Simulation summary

Compound; Space group; Method; Result
MnSbSe2Cl; C2/m; r2SCAN+rVV10; max. atomic-sphere spin moment ms 4.42 μ_B
Gd3NbO7; Pnma; DFT-r2SCAN; "max. atomic-sphere spin moment ms 6.87 μ_B; average spin splitting within 1 eV below the valence band maximum 0.011 eV; average spin splitting in the lowest 1 eV of unoccupied states 0.008 eV; min E(other magnetic orders) − min E(altermagnetic orders) -0.2 meV per magnetic atom"
Ruddlesden–Popper Sr3V2O7; I4/mmm; r2SCAN+U; max. atomic-sphere spin moment ms 0.75 μ_B
PdCrF6; P-1; r2SCAN+U; max. atomic-sphere spin moment ms 2.29 μ_B
Ni2O(SO4); C2/m; r2SCAN+U; "max. atomic-sphere spin moment ms 1.69 μ_B; min E(other magnetic orders) − min E(altermagnetic orders) -5.9 meV per magnetic atom"
CeIrI; P-3m1; r2SCAN+rVV10; max. atomic-sphere spin moment ms 0.99 μ_B
CrFeP; Pnma; DFT-r2SCAN; "max. atomic-sphere spin moment ms 2.64 μ_B; min E(other magnetic orders) − min E(altermagnetic orders) -113 meV per magnetic atom"
Sr3Co2NbO9; C2; r2SCAN+U; "max. atomic-sphere spin moment ms 2.63 μ_B; min E(other magnetic orders) − min E(altermagnetic orders) -161 meV per magnetic atom"